Formula, Space group, Method, Remark, Net moment per formula unit [μB]
CrIr, P4/mmm, PBEsol+SOC, -, 0.00
Sn2Ge, R-3m, DFT (r2SCAN), -, 0.00
Pt2SSe5V, Cm, optB88-vdW, another spin order may be lower, 1.04
rhombohedral strontium uranate, -, DFT (r2SCAN), -, 0.00
HfZnAl2, P4/mmm, DFT (r2SCAN), -, 0.00
BeCoIrSi, F-43m, DFT (r2SCAN), -, 0.00
FeGe2Nb, P4/nmm, DFT (PBEsol), other calculations of this phase find no net moment, 2.62
Ag4MoO5, I-4, r2SCAN+U, -, 0.00
Fe2InSi, P4/mmm, vdW-DF2, another spin order may be lower, 1.52
FeInO6Pt, P42nm, r2SCAN+U, -, 0.00
L12 FeNi3, Pm-3m, r2SCAN+rVV10, -, 5.29
HfReTc, Imma, DFT (r2SCAN), -, 0.00
nickel tantalate, Cmmm, PBE0, not the ground state, 2.00
InTe2, P-3m1, DFT (r2SCAN), -, 0.00
Y4Rh7Ge6, C2/m, DFT (r2SCAN), -, 0.00
Cl6KMn2, P-31m, DFT (PBE), -, 9.0